Calculated properties

MACE-MPA-0 (machine-learned potential) predicts that Au2SSe3Tl2 (space group Amm2, #38) has a unit cell volume of 472.8 Å³ and a number of formula units Z of 2.
SevenNet-l3i5 (machine-learned potential) gives CNbTi (space group P3m1, #156) a unit cell volume (Z = 1) of 41.42 Å³.